Calculated properties

According to r²SCAN+rVV10, In₃₆RuTe₁₈Se₁₇ (space group P3m1) has a conventional cell volume (Z = 1) of 2269 Å³.